With r²SCAN, we obtain for Mn₅Si₃B in Cmc2₁, orthorhombic a volume of the conventional unit cell (36 atoms) of 432.4 Å³.
Calculations on Ti₂SiGe₃ in C2, monoclinic with GGA-PBE yield a volume of the conventional unit cell of 187.8 Å³ and a number of formula units Z of 2.
With r²SCAN, we obtain for Eu₂TbPuO₆ in C2/m, monoclinic a volume of the conventional unit cell (Z = 2) of 306.4 Å³.
Calculations on BaSrTi2O6 in P4mm with rigid-ion Morse (force field) (remark: doubtful) yield a volume of the conventional unit cell (10 atoms) of 124.5 Å³.
With PET-MAD-S 1.6 (machine-learned potential), we obtain for zinc oxide a volume of the conventional unit cell of 47.21 Å³ and a number of atoms in the cell of 4.
Calculations on VCr₅RhNi in Pmm2, orthorhombic with r²SCAN (remark: doubtful) yield a volume of the conventional unit cell of 96.50 Å³, a number of formula units Z of 1 and a volume per atom of 12.06 Å³.
Calculations on Hf5Si2N3 in R-3m with PET-OMat-S (machine-learned potential) yield a volume of the conventional unit cell (hexagonal axes, Z = 3) of 427.5 Å³.
Calculations on ScInN₂ in R3̄m, rhombohedral with PW91 yield a volume of the conventional unit cell (hexagonal axes) of 148.5 Å³ and a number of formula units Z of 3.